Computed values

r²SCAN gives a (101) slab of orthorhombic LaCoGa in Pnma a r2SCAN energy change on adsorption of N2 without dissociation of -1.37 eV.